Task: estimate the r2SCAN+U result for Ba₈CoTi₃Si₈O₃₂ (P4).
Answer: nearest-neighbour bond length d(Si–O) 1.59 Å, nearest-neighbour bond length d(Ti–O) 1.69 Å, nearest-neighbour bond length d(Co–O) 1.71 Å and nearest-neighbour bond length d(Ba–O) 2.66 Å

Task: estimate the r2SCAN result for La₂Pd₆AsP (Pmmn).
Answer: nearest-neighbour bond length d(Pd–P) 2.34 Å, nearest-neighbour bond length d(Pd–As) 2.47 Å and nearest-neighbour bond length d(La–Pd) 3.00 Å

Q: What does r2SCAN give for ScTaO₄ (Pnc2)?
A: The nearest-neighbour bond length d(Ta–O) is 1.91 Å and the nearest-neighbour bond length d(Sc–O) is 2.07 Å.

Q: What does r2SCAN+rVV10 give for HgAsCl₃ (P2₁/c)?
A: The nearest-neighbour bond length d(As–Cl) is 2.20 Å and the nearest-neighbour bond length d(Hg–As) is 3.08 Å.

Q: What does r2SCAN give for BaRuRhAs₂ (I4̄m2)?
A: The nearest-neighbour bond length d(Rh–As) is 2.43 Å, the nearest-neighbour bond length d(Ru–As) is 2.43 Å and the nearest-neighbour bond length d(Ba–As) is 3.47 Å.

Q: What does r2SCAN give for chalcopyrite CuAlS₂ (I4̄2d)?
A: The nearest-neighbour bond length d(Al–S) is 2.26 Å and the nearest-neighbour bond length d(Cu–S) is 2.31 Å.

Task: estimate the r2SCAN result for La₂TaIr₄Si₃ (P4̄m2).
Answer: nearest-neighbour bond length d(Ir–Si) 2.45 Å, nearest-neighbour bond length d(Ta–Ir) 2.54 Å and nearest-neighbour bond length d(La–Ir) 3.21 Å

Task: estimate the r2SCAN result for DyPtSi (Pnma).
Answer: nearest-neighbour bond length d(Pt–Si) 2.49 Å and nearest-neighbour bond length d(Dy–Si) 2.96 Å

Q: What does r2SCAN give for RbCuScS3 (Cmcm)?
A: The nearest-neighbour bond length d(Cu–S) is 2.26 Å, the nearest-neighbour bond length d(Sc–S) is 2.59 Å and the nearest-neighbour bond length d(Rb–S) is 3.38 Å.

Task: estimate the r2SCAN+rVV10 result for Ba₆Sb₂AsBr₃ (C2/m).
Answer: nearest-neighbour bond length d(Ba–As) 3.26 Å, nearest-neighbour bond length d(Ba–Sb) 3.39 Å and nearest-neighbour bond length d(Ba–Br) 3.48 Å

Task: estimate the r2SCAN result for Ba3ZrTa4O15 (P4/mbm).
Answer: nearest-neighbour bond length d(Ta–O) 1.89 Å, nearest-neighbour bond length d(Zr–O) 2.00 Å and nearest-neighbour bond length d(Ba–O) 2.79 Å

Q: What does r2SCAN+rVV10 give for C₄₂H₂₂N₈O₂ (C2)?
A: The nearest-neighbour bond length d(H–O) is 0.98 Å, the nearest-neighbour bond length d(C–H) is 1.08 Å, the nearest-neighbour bond length d(C–N) is 1.15 Å, the nearest-neighbour bond length d(C–O) is 1.35 Å and the NN C–C separation is 1.37 Å.

Q: What does r2SCAN+U+rVV10 give for CoCl₂·4H₂O (P2₁/c)?
A: The nearest-neighbour bond length d(O–H) is 0.97 Å, the nearest-neighbour bond length d(Co–O) is 2.07 Å and the nearest-neighbour bond length d(H–Cl) is 2.13 Å.

Task: estimate the r2SCAN result for Ag2GaAl (R3m).
Answer: nearest-neighbour bond length d(Ag–Al) 2.76 Å and nearest-neighbour bond length d(Ag–Ga) 2.85 Å

Task: estimate the r2SCAN+rVV10 result for Rb₂AgU₂S₆ (C2/m).
Answer: nearest-neighbour bond length d(U–S) 2.65 Å, nearest-neighbour bond length d(Ag–S) 2.78 Å and nearest-neighbour bond length d(Rb–S) 3.28 Å

Task: estimate the r2SCAN+rVV10 result for AgSO₄·H₂O (P1̄).
Answer: nearest-neighbour bond length d(H–O) 0.99 Å, nearest-neighbour bond length d(S–O) 1.46 Å and nearest-neighbour bond length d(Ag–O) 2.14 Å

Q: What does r2SCAN give for Ba₂SrBN₃ (P4/mmm)?
A: The nearest-neighbour bond length d(B–N) is 1.35 Å, the nearest-neighbour bond length d(Ba–N) is 2.49 Å and the nearest-neighbour bond length d(Sr–N) is 2.85 Å.

Task: estimate the r2SCAN result for ZnGeF₆ (R3̄).
Answer: nearest-neighbour bond length d(Ge–F) 1.80 Å and nearest-neighbour bond length d(Zn–F) 2.02 Å

Q: What does r2SCAN give for Fe3NiRh4 (Pmmm)?
A: The nearest-neighbour bond length d(Fe–Rh) is 2.53 Å and the nearest-neighbour bond length d(Ni–Rh) is 2.58 Å.

Task: estimate the r2SCAN result for KZn₃(CO₃)₄ (R32).
Answer: nearest-neighbour bond length d(C–O) 1.27 Å, nearest-neighbour bond length d(Zn–O) 2.01 Å and nearest-neighbour bond length d(K–O) 2.57 Å

Task: estimate the r2SCAN result for La3Sc5O12 (Ia-3d).
Answer: nearest-neighbour bond length d(Sc–O) 1.97 Å and nearest-neighbour bond length d(La–O) 2.49 Å

Q: What does r2SCAN give for Sc₆Sn₅ (Ibam)?
A: The nearest-neighbour bond length d(Sc–Sn) is 2.85 Å.

Task: estimate the r2SCAN+rVV10 result for TlTaOI₄ (C2).
Answer: nearest-neighbour bond length d(Ta–O) 1.86 Å, nearest-neighbour bond length d(Ta–I) 2.77 Å and nearest-neighbour bond length d(Tl–I) 3.49 Å

Q: What does r2SCAN give for LaAg2GeSi (I4mm)?
A: The nearest-neighbour bond length d(Ge–Si) is 2.40 Å, the nearest-neighbour bond length d(Ag–Si) is 2.59 Å and the nearest-neighbour bond length d(La–Ge) is 3.27 Å.

Task: estimate the r2SCAN result for Li₂SrPbO₄ (I4̄2m).
Answer: nearest-neighbour bond length d(Li–O) 2.03 Å, nearest-neighbour bond length d(Pb–O) 2.08 Å and nearest-neighbour bond length d(Sr–O) 2.50 Å

Q: What does r2SCAN+rVV10 give for GdErH₂Br₄ (P6̄m2)?
A: The nearest-neighbour bond length d(Er–H) is 2.20 Å, the nearest-neighbour bond length d(Gd–H) is 2.20 Å, the nearest-neighbour bond length d(Er–Br) is 2.89 Å and the nearest-neighbour bond length d(Gd–Br) is 2.93 Å.

Q: What does r2SCAN give for CaAu₃Ga₃ (P2₁/m)?
A: The nearest-neighbour bond length d(Au–Ga) is 2.57 Å and the nearest-neighbour bond length d(Ca–Au) is 3.04 Å.

Task: estimate the r2SCAN result for Sr8Ga3N8 (C2/m).
Answer: nearest-neighbour bond length d(Ga–N) 1.80 Å and nearest-neighbour bond length d(Sr–N) 2.54 Å

Q: What does r2SCAN+rVV10 give for BaPrAlSe₄ (P2₁/m)?
A: The nearest-neighbour bond length d(Al–Se) is 2.35 Å, the nearest-neighbour bond length d(Pr–Se) is 2.99 Å and the nearest-neighbour bond length d(Ba–Se) is 3.18 Å.

Q: What does r2SCAN give for La₁₂Co₆Ag (Im3̄)?
A: The NN Co–Co separation is 2.27 Å, the nearest-neighbour bond length d(La–Co) is 2.77 Å and the nearest-neighbour bond length d(La–Ag) is 3.71 Å.

Q: What does r2SCAN give for Hf₃ZrRh₂ (P4/mmm)?
A: The nearest-neighbour bond length d(Hf–Rh) is 2.79 Å and the nearest-neighbour bond length d(Hf–Zr) is 3.11 Å.

Q: What does r2SCAN give for BaSrZnN₂ (I4mm)?
A: The nearest-neighbour bond length d(Zn–N) is 1.82 Å, the nearest-neighbour bond length d(Sr–N) is 2.55 Å and the nearest-neighbour bond length d(Ba–N) is 2.62 Å.